Within PBEsol, Cu2CdPbSe2Te2 (Fmm2) (pressurized to 2 GPa) (remark: without LO-TO splitting) is found to have a highest zone-center phonon of 206 cm⁻¹.
As measured, unstrained CuAlO2 (delafossite, R-3m) has a thermal conductivity of 3.5 W/(m K) (298 K, bulk material) and a thermal conductivity of 3.5 W/(m K) (298 K). delafossite CuAlO2 (R-3m) (ε_biax = +1.5% in the (10-10) plane) was studied in PBEsol, where its lowest optical phonon at the zone centre (negative if imaginary) equals 155.5 cm⁻¹, its mean lattice thermal conductivity at 300 K equals 52.60 W/(m K), its lattice thermal conductivity across the c axis at 300 K equals 46.63 W/(m K), its lattice thermal conductivity along the c axis at 300 K equals 64.55 W/(m K) and its mean lattice thermal conductivity at 300 K with a single isotope of each element equals 53.32 W/(m K).